First-principles data

monoclinic W2Ti2C3 (space group C2/m) / DFT (r2SCAN) / resistivity times mean free path along worst axis: 21.2 ×10⁻¹⁶ Ω m²
monoclinic Al2BaP2 (space group P2_1/c), free holes / r²SCAN with spin–orbit coupling (remark: The undoped crystal's own electrons and holes change the coefficient by 10 μV/K or more up to 10¹⁸ per cm³ at 900 K, and the second set's often at heavier doping and lower temperature too. Those values hang on the gap, and on giving electrons and holes the same relaxation time. r2SCAN usually makes a gap too narrow. HSE06 gives these bands a gap of 1.56 eV) / highest power factor over relaxation time (600 K): 19 ×10¹⁰ W/(m K² s) / highest power factor over relaxation time (900 K): 25 ×10¹⁰ W/(m K² s)
tetragonal GaRuMg (space group I4mm) / DFT (r2SCAN) / lowest optical phonon at the zone centre (negative if imaginary): 169.2 cm⁻¹
Mg4TaNb3N8 (space group R-3m) / DFT (r2SCAN) / unscreened plasma energy of free electrons: 5.02 eV / least unscreened plasma energy over polarisations: 2.61 eV / lowest plasmon: 1.94 eV / width of clear window above plasmon: 0.23 eV / sunlight absorbed by an opaque piece: 51 % / daylight through a 10 nm film: 79 %
Ag6PdF12 (space group R-3) / hybrid DFT (HSE06) / computed band gap: 0.00 eV
Nd3Si2O8Cl (space group C2/c) / DFT (r2SCAN) / electron Frohlich coupling: 3.62 / electron polaron binding: 201 meV / electron polaron mass: 2.7 m_e / mean longitudinal polar phonon: 53 meV
Si substituting for Ga at the Pd(001)/GaAs(001) interface, 1.56×10¹⁴ cm⁻² / hybrid DFT (HSE06) (remark: the reference site may not be converged; a lone dopant may differ; an idealized interface; the same calculation in r2SCAN failed its lab check on Si and Ge) / segregation energy (from the interior of GaAs): -1.89 eV
Nb3Se5 (space group P1) / DFT (r2SCAN) / shear modulus: 52.0 GPa / Young's modulus: 127 GPa / Poisson ratio: 0.22 / density: 6.67 g/cm³ / hydrostatic bulk modulus: 73.5 GPa / universal anisotropy index: 0.23